r2SCAN meta-GGA run on VTiCs4F10 in C2/m (remark: another spin order may be lower) finished: net magnetic moment = 3.00 μB per formula unit
r2SCAN meta-GGA run on FeCuSb6 in C2/m finished: net magnetic moment = 0.6 μB per formula unit